First-principles data

Q: What does r2SCAN give for CsNdZnTe<sub>3</sub> (space group Cmcm, #63)?
A: The lattice thermal conductivity in its best direction at 300 K by the Boltzmann equation in r2SCAN is 1.24 W/(m K).

Q: What does r2SCAN+rVV10 give for RbBa<sub>2</sub>PaS<sub>5</sub> (space group Immm, #71)?
A: The mean electron mass is 4.50 m_e.

Task: estimate the r2SCAN result for the (100) surface of CaCo2As2 (space group P4/nmm) (4.0 Å film).
Answer: density of states within about 0.2 eV of the Fermi level 0.605 states/eV per atom, spin polarisation near the Fermi level -39.87 % and largest spin moment on one atom 1.608 μB

Q: What does r2SCAN give for ZrIn<sub>5</sub> (space group Cm, #8)?
A: The field gradient Vzz (Zr) is -6.02 ×10²¹ V/m², the field gradient's asymmetry (Zr) is 0.29, the quadrupole coupling size (Zr) is 25.6 MHz and the highest NQR line (Zr) is 7.56 MHz.

Task: estimate the optB86b-vdW result for KPbCoH<sub>6</sub> (space group Cm, #8) (remark: doubtful).
Answer: hole mass (harmonic mean over directions) 2.011 m_e

Task: estimate the PET-OMat-S (machine-learned potential) result for Ga2AlAsSb2 (space group I-4m2).
Answer: lowest optical phonon at the zone centre (negative if imaginary) 29.72 cm⁻¹

Task: estimate the r2SCAN shifted to the HSE06 gap result for Bi2O3 (space group P63mc).
Answer: theoretical onset above band gap 0.27 eV, onset of direct absorption at 10 per μm 3.58 eV, direct absorption at 589 nm 0.00 per μm and efficiency of an ideal solar cell 0.5 μm thick by direct absorption 7.2 %

Task: estimate the r2SCAN result for AuZnIn<sub>2</sub> (space group Amm2, #38).
Answer: elastic constant (C44) 23.6 GPa, elastic constant (C55) 37.0 GPa and elastic constant (C66) 24.7 GPa

Task: estimate the HSE06 result for the Nb 3d5/2 core level of Mg4Nb2O9 (space group P-3c1).
Answer: binding energy from the valence band top 202.99 eV

Task: estimate the PBEsol+DMFT at 600 K with a fixed double counting, paramagnetic result for Ca<sub>2</sub>Mn<sub>2</sub>C<sub>3</sub> (space group C2/m, #12).
Answer: paramagnet's gap by DMFT 0.0 eV, mass enhancement by DMFT 1.27, electronic heat capacity coefficient γ by DMFT, per formula unit 13.3 mJ/(mol K²), largest instantaneous local moment along one axis by DMFT 1.88 μB and paramagnet's largest lasting local moment along one axis by DMFT 0.29 μB

Task: estimate the r2SCAN result for Y<sub>2</sub>Ni<sub>3</sub>Cu<sub>4</sub> (space group Fmmm, #69).
Answer: colour CIELAB (L*) 78, colour CIELAB (a*) 3, colour CIELAB (b*) 2 and colour CIELAB (C*) 3

Task: estimate the r2SCAN result for LaMn<sub>9</sub>Si<sub>4</sub> (space group I4/mcm, #140).
Answer: mean Bader basin volume (La) 21.3 Å³, mean Bader basin volume (Mn) 12.6 Å³ and mean Bader basin volume (Si) 16.9 Å³

Task: estimate the r2SCAN+rVV10 result for bilayer Sr<sub>3</sub>Fe<sub>2</sub>O<sub>5</sub>Br<sub>2</sub>.
Answer: work of separation 0.32 J/m², shear stiffness 31.8 GPa/nm and gap between the layers' outermost nuclei 2.567 Å

Q: What does r2SCAN give for HfTiAu6 (space group C2/m)?
A: The mean Bader charge (Hf) is 1.95 e, the mean Bader charge (Ti) is 1.57 e and the mean Bader charge (Au) is -0.59 e.

Q: What does r2SCAN+U give for Ca<sub>2</sub>CoSbO<sub>6</sub> (space group P2<sub>1</sub>/m, #11)?
A: The distance to the next valence band of its spin is 0.00 eV.

Task: estimate the r2SCAN result for Er3Si5 on 6H-SiC(0001).
Answer: interface energy 1.24 J/m²

Q: What does r2SCAN+U give for Fr<sub>2</sub>RaU<sub>2</sub>O<sub>7</sub> (space group I4/mmm, #139)?
A: The energy above hull is 0.0 meV/atom and the density is 8.72 g/cm³.

Q: What does r2SCAN give for La<sub>6</sub>RuIr<sub>2</sub>Pd (space group R3, #146)?
A: The volume is 30 Å³/atom.

Q: What does PET-OMat-S (machine-learned potential) give for Mg<sub>3</sub>Zn<sub>3</sub>S<sub>4</sub>Te<sub>2</sub> (space group P3m1, #156)?
A: The shear modulus (Hill average) is 20.12 GPa, the Young's modulus (Hill average) is 53.03 GPa, the elastic constant C11 is 75.31 GPa, the elastic constant C12 is 34.69 GPa, the elastic constant C13 is 29.50 GPa and the elastic constant C33 is 100.2 GPa.

Task: estimate the PBEsol result for BaSr4Ca8 (space group C2/m).
Answer: density of states within about 0.4 eV of the Fermi level 1.334 states/eV per atom

Task: estimate the mBJ result for ordered Ga<sub>0.875</sub>Al<sub>0.125</sub>N (space group Cm, #8) (at 8 gigapascals).
Answer: hole mass (harmonic mean over directions) 0.729 m_e

Q: What does SOGGA give for WZnAl<sub>2</sub> (space group I-4m2, #119) (-1% (001) biaxial strain)?
A: The lowest optical phonon at the zone centre (negative if imaginary) is 140.4 cm⁻¹.

Q: What does the Bethe-Salpeter equation for an X-ray absorption spectrum (on r2SCAN's bands) give for beta-HgCrO<sub>4</sub> (remark: at one of O's 2 sites)?
A: The cross-section at the first peak of the O K edge by the Bethe-Salpeter equation is 2.93 Mb.

Task: estimate the r2SCAN + spin-orbit coupling result for electron transport in CaAgAs (space group P-62m, #189) (remark: The undoped crystal's own electrons and holes change the coefficient by 10 μV/K or more up to 10¹⁸ per cm³ at 300 K, up to 10¹⁹ at 600 K and up to 10¹⁹ at 900 K, and the second set's often at heavier doping and lower temperature too. Those values, of which some even have their sign reversed, hang on the gap, and on giving electrons and holes the same relaxation time. r2SCAN usually makes a gap too narrow. HSE06 gives these bands a gap of 0.07 eV).
Answer: highest power factor over relaxation time (300 K) 2.5 ×10¹⁰ W/(m K² s), highest power factor over relaxation time (600 K) 9.0 ×10¹⁰ W/(m K² s) and highest power factor over relaxation time (900 K) 18 ×10¹⁰ W/(m K² s)